With PBEsol, quasi-harmonic to first order, at constant pressure, with the electrons' part, if any, we obtain for La$_4$Si$_3$ [I$\bar{4}$3d] a heat capacity at constant pressure at 300 K by PBEsol of 170.8 J/(mol K).
With PBEsol, quasi-harmonic to first order, at constant pressure, with the electrons' part, if any, we obtain for PrMgPdZn$_3$ [Amm2] a heat capacity at constant pressure at 300 K by PBEsol of 149.4 J/(mol K).